Formula; Space group; Functional; Result
Cd2Mg5O7; I4/mmm, #139; PET-MAD-S 1.6 (machine-learned potential); "volume of the unit cell 298.3 Å³; number of formula units Z 2"
Mg4S2Se2TeZn; Cm, #8; MACE-MPA-0 (machine-learned potential); "unit-cell volume 523.3 Å³; number of atoms in the cell 20"
zinc telluride; P6422, #181; SevenNet-0 (machine-learned potential); "unit-cell volume 160.1 Å³; number of atoms in the cell 6; volume per atom 26.68 Å³"
CuGa4Ni5; P4/mmm, #123; MACE-MPA-0 (machine-learned potential); "conventional cell volume 121.9 Å³; number of atoms in the cell 10; volume per atom 12.19 Å³"
As2MgNi4; P42/mnm, #136; r²SCAN; conventional cell volume (14 atoms) 186.1 Å³
C3Mo2W4; Cm, #8; MACE-MPA-0 (machine-learned potential); "volume of the conventional unit cell 228.1 Å³; number of formula units Z 2"
O14Sr5V3; P63/m, #176; r²SCAN; "cell volume V 648.6 Å³; number of formula units Z 2"
spinel manganese ferrite; -; PBEsol, at 300 K with vibrations, on the crystal relaxed again in that; "cell volume 578.5 Å³; number of formula units Z 8"